Calculated properties

Task: estimate the r2SCAN meta-GGA result for intermetallic Cu<sub>4</sub>AgAl<sub>3</sub> [No. 51].
Answer: absorptive part of the interband relative permittivity at 0.5 eV 113, absorptive part of the interband relative permittivity at 0.75 eV 58, absorptive part of the interband relative permittivity at 1 eV 34, absorptive part of the interband relative permittivity at 1.25 eV 17, absorptive part of the interband relative permittivity at 1.5 eV 15 and absorptive part of the interband relative permittivity at 2 eV 22

Q: What does r2SCAN meta-GGA give for Sc6RhAu5 [Cmmm]?
A: The absorptive part of the interband relative permittivity at 0.5 eV is 65, the absorptive part of the interband relative permittivity at 0.75 eV is 25, the absorptive part of the interband relative permittivity at 1 eV is 14, the absorptive part of the interband relative permittivity at 1.25 eV is 8.2, the absorptive part of the interband relative permittivity at 1.5 eV is 6.4 and the absorptive part of the interband relative permittivity at 2 eV is 5.2.

Task: estimate the r2SCAN meta-GGA result for the scandium titanium nitride Sc<sub>4</sub>TiN<sub>4</sub> [No. 87].
Answer: absorptive part of the interband relative permittivity at 0.5 eV 33, absorptive part of the interband relative permittivity at 0.75 eV 20, absorptive part of the interband relative permittivity at 1 eV 28, absorptive part of the interband relative permittivity at 1.25 eV 16, absorptive part of the interband relative permittivity at 1.5 eV 8.1 and absorptive part of the interband relative permittivity at 2 eV 4.2

Task: estimate the r2SCAN meta-GGA result for PS<sub>3</sub>Sc<sub>4</sub> [No. 221].
Answer: absorptive part of the interband relative permittivity at 0.5 eV 13, absorptive part of the interband relative permittivity at 0.75 eV 3.1, absorptive part of the interband relative permittivity at 1 eV 2.0, absorptive part of the interband relative permittivity at 1.25 eV 1.7, absorptive part of the interband relative permittivity at 1.5 eV 1.7 and absorptive part of the interband relative permittivity at 2 eV 1.7

Q: What does r2SCAN meta-GGA give for intermetallic MnCuAuGa [No. 216]?
A: The absorptive part of the interband relative permittivity at 0.5 eV is 37, the absorptive part of the interband relative permittivity at 0.75 eV is 17, the absorptive part of the interband relative permittivity at 1 eV is 12, the absorptive part of the interband relative permittivity at 1.25 eV is 12, the absorptive part of the interband relative permittivity at 1.5 eV is 25 and the absorptive part of the interband relative permittivity at 2 eV is 9.4.

Q: What does r2SCAN meta-GGA give for intermetallic SrAgIn<sub>6</sub> [No. 123]?
A: The absorptive part of the interband relative permittivity at 3 eV is 13 and the absorptive part of the interband relative permittivity at 5 eV is 2.5.

Task: estimate the r2SCAN meta-GGA result for intermetallic CaLaNi<sub>2</sub>Al<sub>4</sub> [No. 38].
Answer: absorptive part of the interband relative permittivity at 0.5 eV 70, absorptive part of the interband relative permittivity at 0.75 eV 35, absorptive part of the interband relative permittivity at 1 eV 24, absorptive part of the interband relative permittivity at 1.25 eV 23, absorptive part of the interband relative permittivity at 1.5 eV 16 and absorptive part of the interband relative permittivity at 2 eV 16

Task: estimate the r2SCAN+rVV10 result for ClHSc [No. 166].
Answer: absorptive part of the interband relative permittivity at 0.5 eV 9.3, absorptive part of the interband relative permittivity at 0.75 eV 6.9, absorptive part of the interband relative permittivity at 1 eV 6.0, absorptive part of the interband relative permittivity at 1.25 eV 5.8, absorptive part of the interband relative permittivity at 1.5 eV 6.6 and absorptive part of the interband relative permittivity at 2 eV 8.3